intermetallic Nb6Cr5Fe (#71); r²SCAN; heat of formation 0.15 eV/atom
PbH3F (#62); rVV10; heat of formation -0.21 eV/atom